* triclinic Zr2SSe3 (P-1, #2): r2SCAN+rVV10 unit cell volume (12 atoms) 308.6 Å³
* orthorhombic Zr2CN (Pmma, #51): r2SCAN meta-GGA unit cell volume (8 atoms) 100.3 Å³
* monoclinic Y2LiNaS4 (Cm, #8): r2SCAN meta-GGA conventional cell volume 342.5 Å³, number of atoms in the cell 16
* YScTe2 (R-3m): r2SCAN meta-GGA unit cell volume (hexagonal axes) 328.6 Å³, number of atoms in the cell 12